First-principles data

[DFT-r2SCAN] BaOHBr in Pnma: valence-band separation Ev1 − Ev2 = 0.03 eV